1. NaBa4Sb3O12 (space group Im-3m), K on Ba's site: r2SCAN with HSE06 band edges (remark: further charges may be stable) N_unpaired (q = 0) 1, N_unpaired (q = -1) 0.00
2. MgGa2Te2Se2 (space group P1): r2SCAN+rVV10 ΔE_hull 37 meV atom⁻¹, cohesive energy per atom 3.35 eV atom⁻¹, density ρ 4.80 g/cm3, formation energy E_f calculated with spin–orbit coupling (SOC) -0.730 eV atom⁻¹
3. triclinic CrCa2F8 (space group P-1): r2SCAN+U bulk elastic modulus 74 GPa
4. hexagonal Pb3ZnLa5 (space group P6_3/mcm): r²SCAN EFG tensor eigenvalue Vzz for Zn -3.57 ×10²¹ V/m², zinc electric field gradient (EFG) asymmetry parameter 0.00, Zn quadrupolar coupling constant CQ (absolute value) 10.5 MHz, Zn NQR frequency ν_NQR (highest line) 3.16 MHz, EFG tensor eigenvalue Vzz for Pb -15.3 ×10²¹ V/m², lead electric field gradient (EFG) asymmetry parameter 0.75